First-principles data

formula, symmetry, functional, remark, result
Cu3 Pd1 Ta6, #38, PBEsol, doubtful: it relaxed to a cell whose proportions differ from the given one's by over 8%, cell volume 311.0 Å³; number of atoms in the cell 20
Ge2 Sn3, #8, PBEsol, -, cell volume 469.8 Å³; number of formula units Z 4
brookite TiO2, Pbca, r²SCAN+SOC, -, cell volume 257.3 Å³; number of atoms in the cell 24
YScO4, Cm, HSE06, -, cell volume 139.9 Å³; number of formula units Z 2; volume per atom 11.66 Å³
silver tetracyanoborate, #215, PBEsol, -, cell volume 183.7 Å³; number of formula units Z 1
Ba1 Rh2 S6 Si1, #12, r2SCAN, -, cell volume (Z = 2) 443.4 Å³; volume per atom 22.17 Å³
Au1 La2 Pt1, #26, r2SCAN, -, cell volume (Z = 2) 210.8 Å³; volume per atom 26.35 Å³
TaNbCSn, P-3m1, r²SCAN+SOC, -, cell volume 126.2 Å³; number of atoms in the cell 8